DFT results

crystal & space group & functional & remark & result \\
\hline
trigonal RbLiAg$_2$Te$_2$ & P$\bar{3}$m1, no. 164 & PET-MAD-S 1.6 (machine-learned potential) & - & cell volume V (6 atoms) 168.7 Å³ \\
hexagonal Li$_4$Tl$_2$BiSb & P6$_3$/mmc, no. 194 & r2SCAN+rVV10 & - & cell volume V 354.7 Å³; number of atoms in the cell 16 \\
Se2S & P2/c & r2SCAN+rVV10 & - & cell volume V 162.2 Å³; number of atoms in the cell 6 \\
PbSi5C6 & C222 & GFN1-xTB (tight binding) & - & cell volume V (Z = 2) 288.4 Å³ \\
monoclinic Na & C2/m, no. 12 & DFT (PBEsol) & doubtful & cell volume V 217.9 Å³; number of atoms in the cell 6; volume per atom 36.32 Å³ \\
orthorhombic Ca$_2$VO$_4$ & Cmce, no. 64 & r2SCAN+U & - & cell volume V (28 atoms) 338.2 Å³; volume per atom 12.08 Å³ \\
orthorhombic La$_5$Sn$_2$Te$_2$ & Cmce, no. 64 & r2SCAN+rVV10 & - & cell volume V 1177 Å³; number of atoms in the cell 36 \\
AgInSn & P2/m & r2SCAN+SOC & - & cell volume V (6 atoms) 138.9 Å³; volume per atom 23.14 Å³ \\
rhombohedral MgZnSi$_2$O$_6$ & R3, no. 146 & MACE-MPA-0 (machine-learned potential) & - & cell volume V (hexagonal axes) 275.4 Å³; number of formula units Z 3; volume per atom 9.181 Å³ \\
rhombohedral KCd$_2$Ge$_2$As$_3$ & R$\bar{3}$m, no. 166 & r2SCAN meta-GGA & - & cell volume V (hexagonal axes, 24 atoms) 630.9 Å³; volume per atom 26.29 Å³ \\
monoclinic W$_2$GeSiO$_8$ & C2/m, no. 12 & SevenNet-0 (machine-learned potential) & - & cell volume V 251.8 Å³; number of formula units Z 2 \\
La2Rh3ZnSb4 & P-4m2 & r2SCAN meta-GGA & - & cell volume V (10 atoms) 221.5 Å³; volume per atom 22.15 Å³ \\
hcp Sc & P6$_3$/mmc, no. 194 & DFT (PBEsol) & - & cell volume V (2 atoms) 47.29 Å³; volume per atom 23.65 Å³ \\
Sc4InAl3N8 & P2/m & PET-OMAD-S (machine-learned potential) & - & cell volume V (16 atoms) 165.9 Å³ \\
rhombohedral CsCuF$_6$ & R$\bar{3}$, no. 148 & PET-MAD-S 1.6 (machine-learned potential) & - & cell volume V (hexagonal axes) 401.7 Å³; number of atoms in the cell 24 \\
monoclinic GdY$_3$Sc$_4$O$_{12}$ & Pm, no. 6 & SevenNet-0 (machine-learned potential) & - & cell volume V 252.7 Å³; number of formula units Z 1 \\
Au3Cu & Pm-3m & DFT (PBEsol) & - & cell volume V 62.77 Å³; number of atoms in the cell 4 \\
rhombohedral CsPaP$_2$ & R$\bar{3}$m, no. 166 & r2SCAN+rVV10 & - & cell volume V (hexagonal axes) 367.0 Å³; number of formula units Z 3 \\
tetragonal Ru$_2$GeHf & P4/mmm, no. 123 & r2SCAN meta-GGA & - & cell volume V 60.90 Å³; number of formula units Z 1; volume per atom 15.23 Å³ \\
monoclinic HgCN$_2$ & P2$_1$/c, no. 14 & r2SCAN+D4 & - & cell volume V (Z = 4) 244.8 Å³ \\
SiWO5 & Pm & PET-OMAD-S (machine-learned potential) & - & cell volume V (7 atoms) 94.26 Å³; volume per atom 13.47 Å³ \\
tetragonal GdCdAsO & P4/nmm, no. 129 & PET-OMat-S (machine-learned potential) & - & cell volume V (8 atoms) 158.6 Å³ \\
CeCoB4 & P4/mmm & r2SCAN meta-GGA & - & cell volume V (6 atoms) 61.08 Å³ \\
triclinic Ag$_2$CdHgAs$_2$S$_6$ & P1, no. 1 & PET-OMat-S (machine-learned potential) & - & cell volume V 283.4 Å³; number of formula units Z 1 \\